Simulation summary

Ba2Ru2Ge2C in C2/m by r²SCAN → C44 32.1 GPa, C55 29.7 GPa, C66 34.3 GPa, C15 -1.4 GPa, C25 10.4 GPa, C35 -8.8 GPa